| formula | symmetry | theory | remark | result |
|---|---|---|---|---|
| hcp In | - | MACE-MPA-0 (machine-learned potential) | - | unit cell volume (2 atoms) 54.78 Å³ |
| BeZn3SeTe3 | Cm, no. 8 | PET-OMAD-S (machine-learned potential) | - | conventional cell volume 401.1 Å³; number of formula units Z 2 |
| Rb2LiCl3 | Cmcm, no. 63 | r²SCAN+rVV10 | - | cell volume (Z = 4) 654.7 Å³ |
| Cu5S4Te | R3m | MACE-MPA-0 (machine-learned potential) | - | unit cell volume (hexagonal axes) 579.4 Å³; number of atoms in the cell 30 |
| Pd5Zn6 | C2/m, no. 12 | PBEsol | doubtful: it relaxed to a cell whose proportions differ from the given one's by over 8% | volume of the unit cell 317.3 Å³; number of atoms in the cell 22; volume per atom 14.42 Å³ |
| Mn3RuN | P-4m2 | PBE | - | volume of the unit cell 56.30 Å³; number of formula units Z 1; volume per atom 11.26 Å³ |
| CoNiSi4 | Fd-3m, no. 227 | SevenNet-0 (machine-learned potential) | - | unit-cell volume (Z = 16) 1258 Å³ |
| KBiF6 | Fm-3m, no. 225 | PBE | - | unit cell volume (Z = 4) 836.8 Å³; volume per atom 26.15 Å³ |
| CaC2-II | C2/c | HSE06 | - | conventional cell volume (Z = 4) 193.7 Å³ |
| Ti2Fe2GeSi | Pmc21 | r²SCAN | - | unit cell volume (12 atoms) 166.1 Å³; volume per atom 13.84 Å³ |
| ScHf36Si17C18 | P-6m2, no. 187 | r²SCAN | - | unit cell volume 1120 Å³; number of atoms in the cell 72; volume per atom 15.56 Å³ |
| beta-Na2S2 | P63/mmc | HSE06+D3 | - | unit-cell volume (Z = 2) 163.6 Å³; volume per atom 20.45 Å³ |